When a (011)-oriented surface of W3Mo in Immm (a half-occupied layer of Mo termination above W) is calculated with r2SCAN meta-GGA, the shift of the outer Mo atoms toward the vacuum, relative to the slab midplane is -0.22 Å.
We ran r²SCAN+rVV10 on a (10-12)-oriented surface of Sr3Te2Se in P-3m1 (Sr3Te2Se termination above Sr3Te2Se) and found that its shift of the outer Te atoms toward the vacuum, relative to the slab midplane is 0.12 Å and its shift of the outer Se atoms toward the vacuum, relative to the slab midplane is -0.10 Å.
We ran r2SCAN meta-GGA on a (100)-oriented surface of GdMoO4Cl in C2/m (O termination above Cl and Mo) and found that its shift of the outer O atoms toward the vacuum, relative to the slab midplane is -0.08 Å.
We ran r2SCAN meta-GGA on a (10-1)-oriented surface of double perovskite Sr2YOsO6 (O termination above O and O) and found that its shift of the outer O atoms toward the vacuum, relative to the slab midplane is -0.35 Å.
We ran r2SCAN meta-GGA on a (100)-oriented surface of ZrFe4P2 in P42/mnm (P termination above Fe) and found that its shift of the outer P atoms toward the vacuum, relative to the slab midplane is -0.09 Å.
When a (001)-oriented surface of orthorhombic CaSnO3 (2 O termination above O) is calculated with r2SCAN meta-GGA, the shift of the outer O atoms toward the vacuum, relative to the slab midplane is -0.20 Å.
We ran r2SCAN meta-GGA on the (110) surface of Na2UO4 in Pbam (ending in Na over O) and found that its shift of the outer Na atoms toward the vacuum, relative to the slab midplane is -0.25 Å.
When a (11-1)-oriented surface of GeSi2S6 in C2/c (S termination above S and SiS) is calculated with r2SCAN meta-GGA, the shift of the outer S atoms toward the vacuum, relative to the slab midplane is -0.18 Å.
We ran r²SCAN+U on a (11-20)-oriented surface of Ca4NiO6 in R-3c (2 Ca termination above 2 O) and found that its shift of the outer Ca atoms toward the vacuum, relative to the slab midplane is -0.23 Å.
When a (10-10)-oriented surface of AlZr3N2 in P63/mmc (0.5 Al (out of AlZr) termination above Zr (out of ZrN), N (out of ZrN), Al0.5Zr (out of AlZr) and ZrN) is calculated with r2SCAN meta-GGA, the shift of the outer Al atoms toward the vacuum, relative to the slab midplane is -0.51 Å.
We ran r2SCAN meta-GGA on a (01-11)-oriented surface of A-type Y2O3 (O termination above Y) and found that its shift of the outer O atoms toward the vacuum, relative to the slab midplane is 0.00 Å.
We ran r²SCAN+rVV10 on the (210) surface of Cd4Te3Se in P-43m (ending in half a plane of TeSe over Cd) and found that its shift of the outer Te atoms toward the vacuum, relative to the slab midplane is 0.27 Å and its shift of the outer Se atoms toward the vacuum, relative to the slab midplane is -0.07 Å.